Simulation summary

Within MACE-MPA-0 (machine-learned potential), YScTa2Ga4As4 [C222] is found to have a unit-cell volume of 410.7 Å³ and a number of formula units Z of 2. monoclinic Fe2CoPtB4 [#6] was studied in GGA-PBEsol, where its unit-cell volume equals 66.88 Å³ and its number of formula units Z equals 1. AuCuSb [P213] was studied in GGA-PBEsol, where its unit-cell volume (Z = 4) equals 229.1 Å³. Within PET-OMAD-S (machine-learned potential), monoclinic SnPb5SeTe5 [#8] is found to have a unit-cell volume of 772.2 Å³ and a number of formula units Z of 2. monoclinic Cs3Y2USe6 [#12] was studied in r2SCAN+rVV10, where its unit-cell volume equals 786.2 Å³ and its number of atoms in the cell equals 24. Cu3NbTe2S2 [Cmm2] was studied in r²SCAN, where its unit-cell volume equals 375.8 Å³ and its number of atoms in the cell equals 16. orthorhombic ordered Sn0.5625Si0.4375 [#35] was studied in MACE-MPA-0 (machine-learned potential), where its unit-cell volume (32 atoms) equals 901.2 Å³. Within r²SCAN, Ru3Rh [P63/mmc] is found to have a unit-cell volume of 108.2 Å³ and a number of formula units Z of 2. monoclinic Li2TaNbN4 [#12] was studied in MACE-MPA-0 (machine-learned potential), where its unit-cell volume equals 170.5 Å³ and its number of atoms in the cell equals 16. Within SevenNet-0 (machine-learned potential), orthorhombic BaInAs [#62] is found to have a unit-cell volume (12 atoms) of 400.5 Å³ and a volume per atom of 33.38 Å³. CoRuZnB2 [Amm2] was studied in r2SCAN+rVV10, where its unit-cell volume equals 97.10 Å³, its number of formula units Z equals 2 and its volume per atom equals 9.710 Å³. Within MACE-MPA-0+D3(BJ) (machine-learned potential), trigonal K2NaTa3O9 [#164] is found to have a unit-cell volume (Z = 1) of 191.1 Å³. Within HSE, tetragonal Au4Sn [#87] is found to have a unit-cell volume of 185.8 Å³ and a number of atoms in the cell of 10. Within GGA-PBE, rhombohedral Mg5Ge [#155] is found to have a unit-cell volume (hexagonal axes, 18 atoms) of 386.9 Å³ and a volume per atom of 21.49 Å³. Within HSE, cubic TiPdPb [#216] is found to have a unit-cell volume of 243.2 Å³ and a number of formula units Z of 4. Sr2RuGa [R3m] was studied in r²SCAN, where its unit-cell volume (hexagonal axes, 12 atoms) equals 396.3 Å³. Within MACE-MPA-0 (machine-learned potential), EuCu2Ga2 [P4/nmm] is found to have a unit-cell volume of 184.0 Å³ and a number of formula units Z of 2. alpha-cristobalite-like carbon dioxide was studied in DFT-LDA, where its unit-cell volume equals 87.19 Å³ and its number of formula units Z equals 4. Within PET-OMat-S (machine-learned potential), monoclinic Co2NiPt3Si6 [#6] is found to have a unit-cell volume of 157.6 Å³, a number of atoms in the cell of 12 and a volume per atom of 13.13 Å³. HfZr3N4 [Pm-3m] was studied in WC, where its unit-cell volume equals 94.42 Å³ and its number of formula units Z equals 1. monoclinic elemental antimony [#15] was studied in GGA-PBE, where its unit-cell volume (32 atoms) equals 983.7 Å³. Within PET-OMat-S (machine-learned potential), orthorhombic Cs2SnBr2I4 [#44] is found to have a unit-cell volume (Z = 2) of 834.3 Å³. Within r2SCAN+rVV10, monoclinic Co2SnAs [#14] is found to have a unit-cell volume of 230.2 Å³ and a number of atoms in the cell of 16. hexagonal Mg2NiAl [#194] was studied in EAM (force field), where its unit-cell volume equals 152.3 Å³ and its number of formula units Z equals 2. Within r2SCAN+rVV10, SiO(SO3) [P3m1] is found to have a unit-cell volume (Z = 1) of 82.44 Å³ and a volume per atom of 13.74 Å³. MgCa2S3 [Immm] was studied in HSE, where its unit-cell volume (Z = 2) equals 255.4 Å³. orthorhombic GdSeO3Cl [#62] was studied in GGA-PBEsol, where its unit-cell volume (Z = 4) equals 449.2 Å³. Within r²SCAN, rhombohedral Li3AuCl4 [#160] is found to have a unit-cell volume (hexagonal axes, 24 atoms) of 511.3 Å³. Within HSE, rhombohedral CdSnCl6 [#148] is found to have a unit-cell volume (hexagonal axes) of 614.3 Å³ and a number of atoms in the cell of 24. ThCoGa [P-62m] was studied in r²SCAN, where its unit-cell volume equals 166.8 Å³ and its number of formula units Z equals 3. AgBi2Te4 [R-3m] was studied in r2SCAN+rVV10, where its unit-cell volume (hexagonal axes) equals 653.9 Å³ and its number of atoms in the cell equals 21. orthorhombic CuPtGaO4 [#74] was studied in r2SCAN+U, where its unit-cell volume equals 311.1 Å³ and its number of formula units Z equals 4.